{"compound": "Mg2LaBiO6", "space_group": "R-3, rhombohedral", "method": "AM05", "E_form [eV per atom]": -2.13}
{"compound": "Pb3CaTe4", "space_group": "Cmmm", "method": "LDA", "remark": "doubtful: it includes the strain energy of another functional's geometry", "E_form [eV per atom]": -0.67}
{"compound": "YSCl", "space_group": "Pmmn, orthorhombic", "method": "r2SCAN+rVV10", "E_form [eV per atom]": -2.55}
{"compound": "K3NaBe2H8", "space_group": "P-3m1, trigonal", "method": "r²SCAN", "E_form [eV per atom]": -0.35}
{"compound": "AgBC4P2N2", "space_group": "Cmm2, orthorhombic", "method": "PET-MAD-S 1.6 (machine-learned potential)", "E_form [eV per atom]": 0.58}
{"compound": "MgHg2ZnTe4", "space_group": "R3m, rhombohedral", "method": "HSE", "E_form [eV per atom]": -0.54}
{"compound": "Ba2InF7", "space_group": "P2_1/c, monoclinic", "method": "r²SCAN", "E_form [eV per atom]": -3.68}
{"compound": "SrSnF6", "space_group": "P-31c", "method": "rev-vdW-DF2", "E_form [eV per atom]": -3.15}
{"compound": "Na5Pr4Ge4O16F", "space_group": "I-4, tetragonal", "method": "r²SCAN", "E_form [eV per atom]": -2.61}
{"compound": "Cs4CaNi3F12", "space_group": "R-3m, rhombohedral", "method": "r2SCAN+U", "E_form [eV per atom]": -2.92}
{"compound": "PbCu2S3", "space_group": "Cmc2_1, orthorhombic", "method": "r²SCAN", "E_form [eV per atom]": -0.33}
{"compound": "Sr2YAgCu2O7", "space_group": "Ima2, orthorhombic", "method": "r²SCAN", "E_form [eV per atom]": -1.95}
{"compound": "BeCd2Zn5Se8", "space_group": "R3m, rhombohedral", "method": "MACE-MPA-0 (machine-learned potential)", "E_form [eV per atom]": -0.67}
{"compound": "Ti3P-type Ta3Ge", "method": "OFR2", "E_form [eV per atom]": -0.29}
{"compound": "C6H12N2O8", "space_group": "P-1, triclinic", "method": "LDA", "remark": "doubtful: it includes the strain energy of another functional's geometry", "E_form [eV per atom]": -0.96}
{"compound": "Co2NiSi", "space_group": "P4/mmm", "method": "r²SCAN", "E_form [eV per atom]": -0.26}
{"compound": "La2ZnNiS5", "space_group": "Pnma", "method": "r2SCAN+rVV10", "E_form [eV per atom]": -1.66}
{"compound": "NaZnP", "space_group": "P63/mmc", "method": "GGA-PBEsol", "E_form [eV per atom]": -0.41}
{"compound": "Ga2Sc2AlN5", "space_group": "R3m", "method": "r2SCAN+rVV10", "remark": "doubtful: it includes the strain energy of another functional's geometry", "E_form [eV per atom]": -1.29}
{"compound": "NaInAs2O7", "space_group": "C2", "method": "GGA-PBEsol", "E_form [eV per atom]": -1.50}
{"compound": "CsCaHF2", "space_group": "P4/mmm, tetragonal", "method": "r²SCAN", "E_form [eV per atom]": -2.66}
{"compound": "Rb3Br2Cl", "space_group": "Immm, orthorhombic", "method": "r2SCAN+rVV10", "E_form [eV per atom]": -2.08}
{"compound": "Ti6Sc2O", "space_group": "P-3m1, trigonal", "method": "r²SCAN", "E_form [eV per atom]": -0.63}
{"compound": "InAlAsBi", "space_group": "Pmmn, orthorhombic", "method": "r2SCAN-L", "remark": "doubtful: it includes the strain energy of another functional's geometry", "E_form [eV per atom]": -0.04}
{"compound": "Rb2BaThSe4", "space_group": "P2/m, monoclinic", "method": "r2SCAN+D3(BJ)-ATM+SOC", "E_form [eV per atom]": -1.97}
{"compound": "MoCoPt2", "space_group": "P21/m", "method": "r²SCAN", "E_form [eV per atom]": -0.19}
{"compound": "LiSrAs", "space_group": "P6_3/mmc, hexagonal", "method": "SOGGA11", "E_form [eV per atom]": -1.21}
{"compound": "Sc6C2S", "space_group": "P-31m, trigonal", "method": "r²SCAN", "E_form [eV per atom]": -0.84}
{"compound": "Tl3AcSc2Te6", "space_group": "C2/m, monoclinic", "method": "r2SCAN+rVV10", "E_form [eV per atom]": -1.14}
{"compound": "BeGeP2", "space_group": "I-42d, tetragonal", "method": "r²SCAN", "E_form [eV per atom]": -0.34}
{"compound": "SrZrN2", "space_group": "R-3m, rhombohedral", "method": "GGA-PBEsol", "E_form [eV per atom]": -1.46}
{"compound": "CuAlGeS4", "space_group": "I-4, tetragonal", "method": "r2SCAN+rVV10", "E_form [eV per atom]": -0.73}